First-principles data

## BeCo2Si (P4/mmm)
DFT (LDA) results
unit cell volume: 36.56 Å³
number of atoms in the cell: 4
volume per atom: 9.140 Å³

## monoclinic AgP3O8 (C2/m)
DFT-HSE06 results
unit cell volume (Z = 2): 303.2 Å³

## cubic LiPdGa2 (Fm-3m)
DFT-PBE results
unit cell volume (16 atoms): 237.5 Å³

## ScGe (Pnma)
DFT-r2SCAN results
unit cell volume: 152.3 Å³
number of atoms in the cell: 8

## monoclinic ordered Rb1.5K0.5BePb (Pm)
PET-OMAD-S (machine-learned potential) results
unit cell volume (8 atoms): 285.6 Å³

## cubic TaMo (Pm-3m)
revPBE results
unit cell volume (2 atoms): 33.97 Å³

## cubic HfSiO4 (F-43m)
MACE-MPA-0 (machine-learned potential) results
unit cell volume (Z = 4): 561.5 Å³

## monoclinic Li2UBr6 (C2/m)
DFT-PBEsol results
unit cell volume: 518.9 Å³
number of atoms in the cell: 18
volume per atom: 28.83 Å³

## monoclinic TaNbAsN (Cm)
DFT-PBEsol results
unit cell volume (Z = 4): 220.1 Å³

## tetragonal LaNiO2 (P4/mmm)
DFT-HSE06 results
unit cell volume (Z = 1): 52.48 Å³

## rhombohedral Y3Se2I2 (R-3m)
r²SCAN+rVV10 results
unit cell volume (hexagonal axes, Z = 3): 607.5 Å³

## orthorhombic IrAl2 (Cmcm)
DFT-PBEsol results
unit cell volume: 543.0 Å³
number of formula units Z: 12